Simulation summary

Calculations on LaRhP2 [R-3m] with r2SCAN yield a bulk modulus B of 128 GPa.
Calculations on C14H22Cl4N4 [P-1] with r2SCAN+rVV10 yield a bulk modulus B of 16 GPa.
Calculations on C16H16O2S [P-1] with r2SCAN+rVV10 yield a bulk modulus B of 14 GPa.
Calculations on BaSrBiSbO6 [P-1] with r2SCAN yield a bulk modulus B of 133 GPa.
With PBEsol, we obtain for ordered BeAs0.5P3.5 [P1] a bulk modulus B of 57 GPa.
With r2SCAN, we obtain for Zn2Cd3HgO6 [P1] a bulk modulus B of 117 GPa.
Calculations on Zr4Sb3 [I-43d] with r2SCAN+rVV10 yield a bulk modulus B of 115 GPa.
With r2SCAN+U, we obtain for La16Ni8O33 [I-4] a bulk modulus B of 133 GPa.
Calculations on BaMg2(PO4)2 [P-3] with r2SCAN yield a bulk modulus B of 74 GPa.
With r2SCAN, we obtain for NiCu2Au [I4/mmm] a bulk modulus B of 176 GPa.
Calculations on Fe6CoZn [P4/mmm] with r2SCAN yield a bulk modulus B of 168 GPa.
Calculations on IrNi2Cu2Al5 [P4mm] with PET-OMat-S (machine-learned potential) yield a bulk modulus B of 151 GPa.
Calculations on NiVTcO7 [R-3] with r2SCAN+U+rVV10 yield a bulk modulus B of 53 GPa.
Calculations on Y4AsSe3 [I4/mmm] with r2SCAN yield a bulk modulus B of 82 GPa.
With PBEsol, we obtain for Rb4AlGa3Si2Ge2 [Imm2] a bulk modulus B of 31 GPa.
With r2SCAN, we obtain for ScW2Mo8 [C2/m] a bulk modulus B of 241 GPa.
With r2SCAN, we obtain for MgPd4Sb [Cmmm] a bulk modulus B of 140 GPa.
Calculations on Ta2Co3Rh3 [Pmmm] with r2SCAN yield a bulk modulus B of 236 GPa.
Calculations on AgZnCo4Se8 [F-43m] with r2SCAN yield a bulk modulus B of 93 GPa.
Calculations on SrCuZnAl [R3m] with r2SCAN yield a bulk modulus B of 54 GPa.
With r2SCAN, we obtain for Ag2Au3 [I4/mmm] a bulk modulus B of 133 GPa.
With r2SCAN, we obtain for Ca2CdTe3 [P-3m1] a bulk modulus B of 44 GPa.
Calculations on Ni2Ga2Si [P-3m1] with r2SCAN yield a bulk modulus B of 159 GPa.
With r2SCAN, we obtain for Li3Sr2CuSi2O8 [P21212] a bulk modulus B of 96 GPa.
Calculations on Ca3MnNi8 [R3m] with r2SCAN yield a bulk modulus B of 112 GPa.
With r2SCAN+rVV10, we obtain for Zn3BeS4 [R3m] a bulk modulus B of 85 GPa.
With r2SCAN, we obtain for Cu2MnTiS4 [Fmm2] (using the Cu2MnZrS4 cell parameters) a bulk modulus B of 61 GPa.
With r2SCAN, we obtain for TlLa5S8 [I-4] a bulk modulus B of 67 GPa.
Calculations on BaGa4 [I4/mmm] with r2SCAN yield a bulk modulus B of 54 GPa.
With r2SCAN, we obtain for Sc2O [P-3m1] a bulk modulus B of 112 GPa.
With r2SCAN, we obtain for sodalite-type Sr4Al6O12S a bulk modulus B of 89 GPa.
Calculations on Ba2CaCu2 [P4/mbm] with r2SCAN yield a bulk modulus B of 21 GPa.